{"formula": "BaPd(IO3)4", "sg": "P1, triclinic", "xc": "r2SCAN", "dimensionless Fröhlich coupling strength for electrons": 7.55, "hole–LO-phonon Fröhlich coupling αh": 8.80, "average ħω_LO [meV]": 37}
{"formula": "Cu2HfGe", "sg": "Cmcm", "xc": "r2SCAN", "Drude plasma energy ħΩ_p [eV]": 3.43, "root-mean-square Fermi velocity [×10⁵ m/s]": 4.58, "ρλ [×10⁻¹⁶ Ω m²]": 21.1, "min. plasma freq. [eV]": 2.93, "largest intraband plasma frequency [eV]": 3.84, "product of bulk resistivity and mean free path (ρ0λ) along the optimal axis [×10⁻¹⁶ Ω m²]": 17.8}
{"formula": "melt-quenched amorphous 63.7ZrO2·24.6TiO2·11.7Y2O3", "xc": "r2SCAN", "remark": "a learned potential made the glass", "zero-frequency dielectric constant": 23.369}
{"formula": "Lu2Ni4InSi3", "sg": "P-4m2, tetragonal", "xc": "LDA", "computed band gap [eV]": 0.00}
{"formula": "BaLaO2Cl", "sg": "P4mm, tetragonal", "xc": "r²SCAN+rVV10", "principal component of the electric field gradient at the chlorine site [×10²¹ V/m²]": 0.63, "η of the EFG at Cl": 0.00, "size of the Cl NMR quadrupolar coupling CQ [MHz]": 1.24, "frequency of the uppermost Cl NQR line [MHz]": 0.619}
{"formula": "La2PtSe", "sg": "P63/mmc, hexagonal", "case": "neutral Se vacancy defect, supercell size: 32 atoms", "xc": "PBEsol", "density of electronic states g(E) within roughly 0.4 eV on either side of the Fermi level [states/eV per atom]": 0.700}
{"formula": "Ca2ZnAsN", "sg": "P21/m", "xc": "r2SCAN", "high-frequency edge of the phonon DOS [cm⁻¹]": 678, "highest Γ-point LO phonon wavenumber [cm⁻¹]": 678, "average phonon frequency ⟨ω⟩ [cm⁻¹]": 220, "Debye temperature from the mean lattice vibrational frequency [K]": 423, "widest phononic band gap [cm⁻¹]": 195, "zero-point energy (ZPE) [meV per atom]": 41.0}
{"formula": "NiSi", "sg": "Pmmn, orthorhombic", "case": "T = 600 K", "xc": "r2SCAN", "Λ_median of heat-carrying phonons [nm]": 10, "median heat-carrier speed [km s⁻¹]": 3.8, "median relaxation time τ of the heat carriers [ps]": 2.5}
{"formula": "NiMnTe", "sg": "F-43m, cubic", "xc": "r2SCAN", "DOS at EF with SOC [per eV per atom]": 0.02}
{"formula": "ordered Hf0.5Ti0.5NiSi", "sg": "Amm2, orthorhombic", "case": "biaxially strained by +1.5% in the (001) plane", "xc": "MGGAC", "density of electronic states g(E) within roughly 0.2 eV on either side of the Fermi level [states/eV per atom]": 0.523}
{"formula": "ordered CaTiSn0.5Si0.5O5", "sg": "C2, monoclinic", "case": "+2.25% biaxial (010) strain at constant perpendicular cell length", "xc": "r2SCAN", "remark": "without LO-TO splitting", "highest phonon wavenumber at q = 0 (without LO–TO splitting) [cm⁻¹]": 903}
{"formula": "Pd3Au", "sg": "I4/mmm, tetragonal", "case": "biaxially strained by -1.5% in the (100) plane", "xc": "EAM (force field)", "remark": "without LO-TO splitting", "highest phonon wavenumber at q = 0 (without LO–TO splitting) [cm⁻¹]": 195}